With PET-MAD, harmonic, on a structure that the potential relaxed and DFT didn't, we obtain for Cu$_4$GeO$_4$ (space group P4$_2$/n) a MLIP ratio of the top to the bottom of the first phonon gap (1 if gapless) of 1.04, an E$_{ZP}$ (ML potential) of 56.2 meV/atom and a vibrational entropy at 298 K from a machine-learning potential of 240.3 J/(mol K).

Calculations on Nb2Cu2B (space group No. 12) with PET-MAD, harmonic, on a structure that the potential relaxed and DFT didn't yield a MLIP ratio of the top to the bottom of the first phonon gap (1 if gapless) of 1.52, an E$_{ZP}$ (ML potential) of 46.2 meV/atom and a vibrational entropy at 298 K from a machine-learning potential of 131.0 J/(mol K).

Calculations on Cu$_2$S$_4$Zn$_3$ (space group Cm) with a learned potential, harmonic, on a structure that the potential relaxed and DFT didn't yield a MLIP ratio of the top to the bottom of the first phonon gap (1 if gapless) of 1.22, an E$_{ZP}$ (ML potential) of 37.9 meV/atom and a vibrational entropy at 298 K from a machine-learning potential of 284.4 J/(mol K).

Calculations on LaAlSiS5 (space group P21/c) with PET-MAD, harmonic, on a structure that the potential relaxed and DFT didn't yield a MLIP ratio of the top to the bottom of the first phonon gap (1 if gapless) of 1.02, an E$_{ZP}$ (ML potential) of 46.2 meV/atom and a vibrational entropy at 298 K from a machine-learning potential of 218.4 J/(mol K).

Calculations on CuOSc (space group R3) with PET-MAD, harmonic, on a structure that the potential relaxed and DFT didn't yield a MLIP ratio of the top to the bottom of the first phonon gap (1 if gapless) of 1, an E$_{ZP}$ (ML potential) of 50.2 meV/atom and a vibrational entropy at 298 K from a machine-learning potential of 76.8 J/(mol K).

Calculations on MnGeSi2N5 (space group P-1) with PET-OMat, harmonic, on a structure that the potential relaxed and DFT didn't yield a MLIP ratio of the top to the bottom of the first phonon gap (1 if gapless) of 1.06, an E$_{ZP}$ (ML potential) of 94.1 meV/atom and a vibrational entropy at 298 K from a machine-learning potential of 113.4 J/(mol K).

Calculations on Mn$_8$O$_{33}$Sb$_{16}$ (space group P1) with a learned potential, harmonic, on a structure that the potential relaxed and DFT didn't yield a MLIP ratio of the top to the bottom of the first phonon gap (1 if gapless) of 1.03, an E$_{ZP}$ (ML potential) of 58.9 meV/atom and a vibrational entropy at 298 K from a machine-learning potential of 1379 J/(mol K).

With PET-OMat, harmonic, on a structure that the potential relaxed and DFT didn't, we obtain for NbSr (space group P$\bar{3}$m1) a MLIP ratio of the top to the bottom of the first phonon gap (1 if gapless) of 1, an E$_{ZP}$ (ML potential) of 19.7 meV/atom and a vibrational entropy at 298 K from a machine-learning potential of 92.0 J/(mol K).

With a learned potential, harmonic, on a structure that the potential relaxed and DFT didn't, we obtain for Na$_9$O$_{18}$RhSi$_6$ (space group R3c) a MLIP ratio of the top to the bottom of the first phonon gap (1 if gapless) of 1.05, an E$_{ZP}$ (ML potential) of 80.3 meV/atom and a vibrational entropy at 298 K from a machine-learning potential of 595 J/(mol K).

With a learned potential, harmonic, on a structure that the potential relaxed and DFT didn't, we obtain for Cu$_2$NiW (space group Pmm2) a MLIP ratio of the top to the bottom of the first phonon gap (1 if gapless) of 1, an E$_{ZP}$ (ML potential) of 31.8 meV/atom and a vibrational entropy at 298 K from a machine-learning potential of 127.6 J/(mol K).

Calculations on La$_4$Ni$_2$O$_{12}$TiZr (space group P2$_1$/m) with a learned potential, harmonic, on a structure that the potential relaxed and DFT didn't yield a MLIP ratio of the top to the bottom of the first phonon gap (1 if gapless) of 1, an E$_{ZP}$ (ML potential) of 59.0 meV/atom and a vibrational entropy at 298 K from a machine-learning potential of 428 J/(mol K).

Calculations on Hf$_4$S$_5$ (space group Cm) with PET-MAD, harmonic, on a structure that the potential relaxed and DFT didn't yield a MLIP ratio of the top to the bottom of the first phonon gap (1 if gapless) of 1.62, an E$_{ZP}$ (ML potential) of 41.3 meV/atom and a vibrational entropy at 298 K from a machine-learning potential of 252.0 J/(mol K).